{"formula": "CaHSi", "sg": "No. 166", "xc": "r2SCAN+rVV10", "volume of the conventional unit cell (hexagonal axes, Z = 12) [Å³]": 629.6}
{"formula": "BLiO₄Zn₂", "sg": "No. 31", "xc": "DFT-r2SCAN", "unit-cell volume [Å³]": 152.2, "number of formula units Z": 2, "volume per atom [Å³]": 9.510}
{"formula": "Be₃Ru", "sg": "No. 221", "xc": "DFT-r2SCAN", "cell volume V (Z = 1) [Å³]": 37.76, "volume per atom [Å³]": 9.440}
{"formula": "AsBeK₂PRb₂", "sg": "No. 160", "xc": "PET-OMat-S (machine-learned potential)", "unit-cell volume (hexagonal axes, Z = 3) [Å³]": 761.5}
{"formula": "InTe", "sg": "P63/mmc", "xc": "r2SCAN+D3(BJ)", "volume of the conventional unit cell [Å³]": 288.9, "number of atoms in the cell": 8}
{"formula": "C₃Ga₃Mn₂V₄", "sg": "No. 15", "xc": "DFT-r2SCAN", "unit cell volume (Z = 4) [Å³]": 563.5}
{"formula": "Ag₃GaMg", "sg": "No. 14", "xc": "DFT-r2SCAN", "unit cell volume (Z = 4) [Å³]": 345.8}
{"formula": "Cd₂Hg₃MgTe₆", "sg": "No. 156", "xc": "PET-MAD-S 1.6+D3(BJ) (machine-learned potential)", "volume of the conventional unit cell [Å³]": 413.2, "number of formula units Z": 1}